DFT results

Calculations on CaF4Zn (C2/c) with r2SCAN+rVV10 yield a magnetic moment per atom of 0.00 μB/atom. Calculations on Pb2LuNbO6 (R3) (compare: mixture) with PBEsol against the same mixture yield a PBEsol decomposition energy ΔE_decomp (compound minus competing-phase mixture) of 19 meV per atom. Calculations on C2NbW (P-6m2) with PBEsol yield a calculated E_gap of 0.00 eV. Calculations on Ga2PdS4 (C2/m) with HSE06 yield a calculated smallest direct band-gap energy E_g,dir of 2.06 eV. In experiments on BiCl3 (phase not stated), the formation enthalpy is -379.1 kJ/mol, or -0.9823 eV/atom (298 K). Calculations on bismuth(III) chloride (Pnma) with r2SCAN+rVV10 yield a ΔH_f of -1.22 eV atom⁻¹. Calculations on Zn3SbBr3 (R3m) with r2SCAN+rVV10 yield an electron Fröhlich coupling constant α of 1.60, a large-polaron binding energy E_p (electrons) of 25.4 meV, an average energy of the polar LO modes of 16 meV and a static dielectric constant ε_0 in the Fröhlich polaron model of 14.1. With a learned potential, which relaxed it where DFT didn't, we obtain for KO6TeV (P3) a MLFF-relaxed volume of 14.55 Å3/atom, a formation energy ΔE_f predicted by a machine-learned interatomic potential (MLIP) for its own relaxed structure of -1.763 eV atom⁻¹ and a distance to the convex hull for the structure optimised solely with a machine-learnt potential of 53 meV per atom. Calculations on CuFe2NaO4 (C2) with r2SCAN yield a V/N of 13.7 Å3/atom. With PBE, we obtain for TaTe4Tl3 (I-43m) a density of 7.13 g cm⁻³, an E_hull (compound itself excluded from the hull) of 0 meV per atom and an atomization energy per atom of 3.28 eV atom⁻¹. Calculations on BLu3O6 (Cmc2_1) with PBE yield a calculated E_gap of 4.45 eV. Calculations on CeMgNi4 (F-43m) with r2SCAN yield a ΔH_f of -0.33 eV atom⁻¹. With r2SCAN, we obtain for O3PbTl (R3c) a charge-current spin polarization P_j (majority spin positive) of 0.0 %, a minimum plasma frequency over all directions of 2.15 eV, a free-carrier plasma frequency along the direction where it is highest of 2.50 eV, a product of bulk resistivity and electron mean free path of 32.6 10⁻¹⁶ Ω m², a ρ × λ (best axis) of 28.6 10⁻¹⁶ Ω m² and a resistivity–mean free path product along the least favorable axis of 35.0 10⁻¹⁶ Ω m².